r²SCAN with HSE06 band edges predicts that boron incorporated on the silicon sublattice (BSi) in SiP2O7 (silicon pyrophosphate) (P63/m, #176) (remark: further charges may be stable) has a zero-phonon line energy E_ZPL for capture of an electron by the defect with charge 0 of 5.87 eV, a Franck-Condon shift d_FC for capture of an electron by a center of charge 0 of 1.15 eV, an average phonon energy for electron capture in charge state 0 of 107 meV, a classical electron capture barrier for charge state 0 of 4.82 eV, a peak emission energy E_em for electron capture at charge 0 (if radiative) of 4.71 eV and an emission linewidth at 300 K for electron capture by the 0 charge state of 0.84 eV. r²SCAN with HSE06 band edges gives interstitial nitrogen (N_{i}) in yttrium tungsten nitride (YWN3) (C2/c, #15) (remark: further charges may be stable) a zero-phonon line (ZPL) for hole capture at q = -1 of 1.82 eV, a reorganisation energy λ for hole capture by a centre of charge -1 of 0.82 eV, an avg. phonon energy (h⁺ capture at q = -1) of 62 meV, a HR factor S, lower limit (h⁺ capture, charge state -1) of 13.3, a classical barrier for nonradiative hole capture in charge state -1 of 0.30 eV and a PL peak position for radiative hole capture by the -1 charge state of 1.00 eV.